Simulation summary

With r2SCAN meta-GGA, we obtain for monoclinic ErNi2B2 in C2/c, no. 15 a volume of the unit cell (20 atoms) of 235.0 Å³ and a volume per atom of 11.75 Å³.